{"compound": "Na2K2ZnBi2", "space_group": "R-3m, no. 166", "method": "HSE06", "unit cell volume (hexagonal axes) [Å³]": 859.1, "number of atoms in the cell": 21}
{"compound": "tetragonal TiRh", "method": "BEEF-vdW", "unit cell volume (Z = 1) [Å³]": 30.22, "volume per atom [Å³]": 15.11}
{"compound": "Pt8SnGe", "space_group": "C2/m", "method": "WC", "volume of the unit cell [Å³]": 341.0, "number of atoms in the cell": 20}
{"compound": "BaAg2SiS4", "space_group": "I-42m, no. 121", "method": "optB88-vdW", "cell volume V [Å³]": 377.7, "number of atoms in the cell": 16}
{"compound": "Y2ZnGe", "space_group": "P21/m, no. 11", "method": "BEEF-vdW", "unit-cell volume (8 atoms) [Å³]": 189.5}
{"compound": "ZrSi4C3Ge2", "space_group": "Imm2", "method": "rev-vdW-DF2", "unit cell volume [Å³]": 296.9, "number of atoms in the cell": 20}
{"compound": "YAg2Zn5", "space_group": "Immm, no. 71", "method": "r²SCAN", "conventional cell volume (16 atoms) [Å³]": 281.9}
{"compound": "Sr4RhAg3", "space_group": "R-3m, no. 166", "method": "HISS", "unit-cell volume (hexagonal axes) [Å³]": 696.1, "number of formula units Z": 3}
{"compound": "CuC6O2NH4", "space_group": "P21/c, no. 14", "method": "r2SCAN+rVV10", "cell volume V [Å³]": 533.1, "number of formula units Z": 4}
{"compound": "Sc2InB2N5", "space_group": "P-1, no. 2", "method": "SevenNet-l3i5+D3(BJ) (machine-learned potential)", "unit-cell volume [Å³]": 209.6, "number of formula units Z": 2, "volume per atom [Å³]": 10.48}
{"compound": "BaHBrCl", "space_group": "Pm, no. 6", "method": "HSE06", "unit-cell volume (8 atoms) [Å³]": 218.6, "volume per atom [Å³]": 27.32}
{"compound": "Pd7Zn", "space_group": "Fm-3m, no. 225", "method": "GFN1-xTB (tight binding)", "cell volume V [Å³]": 500.5, "number of atoms in the cell": 32, "volume per atom [Å³]": 15.64}
{"compound": "Rb2Ra2S3", "space_group": "C2/m, no. 12", "method": "r2SCANh", "unit cell volume [Å³]": 608.5, "number of formula units Z": 2, "volume per atom [Å³]": 43.46}
{"compound": "NbSn2S6", "space_group": "C2/m, no. 12", "method": "rev-vdW-DF2", "conventional cell volume (18 atoms) [Å³]": 398.8}
{"compound": "NaSc2Ti6Mo2N11", "space_group": "R-3m, no. 166", "method": "r²SCAN", "unit cell volume (hexagonal axes) [Å³]": 670.6, "number of atoms in the cell": 66}
{"compound": "Si2ON2", "space_group": "Aea2", "method": "r²SCAN", "unit-cell volume [Å³]": 228.6, "number of atoms in the cell": 20}
{"compound": "Cs2BaCdSb2", "space_group": "Pmc21", "method": "r2SCAN+rVV10", "volume of the unit cell [Å³]": 467.8, "number of atoms in the cell": 12}
{"compound": "Ra2CePdO6", "space_group": "Fm-3m, no. 225", "method": "r²SCAN", "unit cell volume (40 atoms) [Å³]": 612.8, "volume per atom [Å³]": 15.32}
{"compound": "Ac", "space_group": "Fm-3m", "method": "r²SCAN", "cell volume V [Å³]": 184.5, "number of atoms in the cell": 4}
{"compound": "SrPtGa2", "space_group": "R-3m, no. 166", "method": "HSE06", "unit cell volume (hexagonal axes, Z = 3) [Å³]": 271.0, "volume per atom [Å³]": 22.58}
{"compound": "MoWC2", "space_group": "P-6m2, no. 187", "method": "WC", "conventional cell volume (8 atoms) [Å³]": 82.41}
{"compound": "H2OI3Cl", "space_group": "P21, no. 4", "method": "PBE+D3", "cell volume V (14 atoms) [Å³]": 375.5, "volume per atom [Å³]": 26.82}
{"compound": "YMgGe", "space_group": "Pnma, no. 62", "method": "r²SCAN", "unit cell volume [Å³]": 264.4, "number of formula units Z": 4}
{"compound": "Tl2PdF3Br", "space_group": "Amm2, no. 38", "method": "MS0", "unit cell volume (14 atoms) [Å³]": 317.3}